Formula	Symmetry	Case	Theory	Result
Mn3Rh4Cu	Pmmm	-	r2SCAN meta-GGA	ρλ figure of merit along the worst transport axis 62.0 ×10⁻¹⁶ Ω m²
Ca2YMg9	R-3m	-	r2SCAN meta-GGA	calcium electric field gradient (V_zz) -0.08 ×10²¹ V/m²; η of the EFG at Ca 0.00; magnitude of the Ca quadrupole coupling constant 0.078 MHz; maximum calcium nuclear quadrupole resonance (NQR) frequency 0.017 MHz
Rh6IrPt	P4/nmm	periodic 2/2 multilayer	DFT-LDA	DOS within ~0.4 eV of E_F 1.421 states/eV per atom
Al2Ga2S5Se	C2	-	r2SCAN meta-GGA	calculated bandgap energy 1.50 eV